Task: estimate the PET-OMAD-S (machine-learned potential) result for zinc-blende ZnTe.
Answer: unit-cell volume (8 atoms) 224.1 Å³ and volume per atom 28.01 Å³

Task: estimate the MACE-MPA-0 (machine-learned potential) result for HfZr2TiSe8 in I-42m.
Answer: unit-cell volume (24 atoms) 577.1 Å³

Q: What does PET-OMAD-S (machine-learned potential) give for Sc8AsP3S4 in R-3m?
A: The volume of the conventional unit cell (hexagonal axes, Z = 3) is 855.3 Å³ and the volume per atom is 17.82 Å³.

Task: estimate the N12 result for Zr2Hf4TaMoGe4 in I4mm.
Answer: unit cell volume (Z = 2) 434.6 Å³ and volume per atom 18.11 Å³

Q: What does DFT-PBEsol give for In<sub>3</sub>GaTe<sub>4</sub> in I-42m?
A: The cell volume is 472.1 Å³ and the number of atoms in the cell is 16.

Task: estimate the r²SCAN+rVV10 result for LaB<sub>2</sub>O<sub>4</sub>Cl in P-1.
Answer: unit-cell volume (16 atoms) 213.6 Å³

Task: estimate the AM05 result for AlAgSeS in P3m1.
Answer: unit cell volume (12 atoms) 233.1 Å³

Task: estimate the DFT-HSE06 result for BaNiSi in P4/nmm.
Answer: unit cell volume 162.8 Å³, number of atoms in the cell 6 and volume per atom 27.13 Å³

Task: estimate the DFT-PBE result for CoTi<sub>2</sub> in Fm-3m.
Answer: unit cell volume (Z = 4) 195.1 Å³

Q: What does PET-OMat-S (machine-learned potential) give for Cu<sub>2</sub>Mn<sub>2</sub>Ga<sub>2</sub>Se<sub>5</sub>S in P1 (remark: not the ground state)?
A: The cell volume V is 273.7 Å³ and the number of atoms in the cell is 12.

Task: estimate the r²SCAN+rVV10 result for Zn<sub>2</sub>Br<sub>3</sub>Cl in Pmm2.
Answer: volume of the conventional unit cell 161.4 Å³, number of formula units Z 1 and volume per atom 26.90 Å³

Q: What does r²SCAN+D3(BJ) give for C<sub>13</sub>H<sub>6</sub>S<sub>12</sub> in P-1?
A: The volume of the unit cell is 932.7 Å³, the number of atoms in the cell is 62 and the volume per atom is 15.04 Å³.

Task: estimate the r²SCAN+U+rVV10 result for Cs<sub>2</sub>FeCl<sub>4</sub> in Imma.
Answer: cell volume 868.8 Å³, number of formula units Z 4 and volume per atom 31.03 Å³

Task: estimate the DFT-PBEsol result for VGeSb in P4/nmm.
Answer: conventional cell volume 101.5 Å³ and number of formula units Z 2

Q: What does DFT-r2SCAN give for HfPt<sub>5</sub> in P-62m?
A: The cell volume is 95.64 Å³ and the number of formula units Z is 1.

Q: What does DFT-PBE give for PrCoB<sub>4</sub> in Pbam?
A: The unit cell volume (Z = 4) is 247.4 Å³ and the volume per atom is 10.31 Å³.

Q: What does DFT-r2SCAN give for HfAuZnIn in F-43m?
A: The volume of the conventional unit cell (16 atoms) is 297.2 Å³.

Q: What does DFT-PBEsol give for Ba3Bi2S7 in I4/mmm?
A: The volume of the conventional unit cell is 680.3 Å³, the number of atoms in the cell is 24 and the volume per atom is 28.35 Å³.

Task: estimate the PET-OMAD-S (machine-learned potential) result for In<sub>3</sub>GaAlP<sub>5</sub> in R3m.
Answer: volume of the unit cell (hexagonal axes) 699.5 Å³, number of formula units Z 3 and volume per atom 23.32 Å³

Q: What does r²SCAN+rVV10 give for tetragonal perovskite potassium niobate?
A: The unit cell volume (5 atoms) is 64.15 Å³.

Q: What does DFT-r2SCAN give for Co<sub>7</sub>CuNi<sub>2</sub> in P3m1?
A: The volume of the unit cell is 107.5 Å³ and the number of atoms in the cell is 10.

Q: What does SevenNet-l3i5 (machine-learned potential) give for RuPdGeSi in Pmn21?
A: The volume of the conventional unit cell is 120.5 Å³ and the number of atoms in the cell is 8.

Q: What does DFT-HSE06 give for WMoRuNi in Pmmm?
A: The volume of the conventional unit cell (4 atoms) is 54.49 Å³.

Task: estimate the DFT-PBE result for Fe<sub>5</sub>Mn<sub>3</sub>Pt<sub>2</sub> in R-3m.
Answer: cell volume (hexagonal axes) 376.2 Å³, number of atoms in the cell 30 and volume per atom 12.54 Å³